Calculated properties

## HfNbO4 (P-1)
r²SCAN results
remark: the magnetic order is undecided
net magnetisation per formula unit: 1.00 μB

## hexagonal LaHg3 (P63/mmc, no. 194)
r²SCAN results
net magnetisation per formula unit: 0.00 μB

## Cs2Cu4ClF11 (C2)
r²SCAN results
net magnetisation per formula unit: 0.00 μB

## triclinic CuMn2As2O8 (P-1, no. 2)
r²SCAN results
remark: other calculations of this phase find no net moment
net magnetisation per formula unit: 11.00 μB

## Li3NbO4 (Pnma)
r²SCAN results
net magnetisation per formula unit: 0.00 μB

## orthorhombic CaMn2C2 (Fddd, no. 70)
r²SCAN results
remark: other calculations of this phase find no net moment
net magnetisation per formula unit: 2.20 μB

## orthorhombic LaY2Pd (Pnma, no. 62)
r²SCAN results
net magnetisation per formula unit: 0.90 μB

## monoclinic ScV2O6 (Cm, no. 8)
r2SCAN+U results
net magnetisation per formula unit: 0.00 μB

## orthorhombic TlPbPS4 (Pnma, no. 62)
r2SCAN+rVV10 results
net magnetisation per formula unit: 0.00 μB

## rhombohedral zinc carbodiimide (ZnCN2) (R3m, no. 160)
r2SCAN+rVV10 results
net magnetisation per formula unit: 0.00 μB

## tetragonal Zr4TiSiSb2 (I4/mcm, no. 140)
PBEsol results
net magnetisation per formula unit: 0.00 μB

## cubic silicon dioxide (SiO2) (I-43m, no. 217)
r2SCAN0 results
net magnetisation per formula unit: 0.00 μB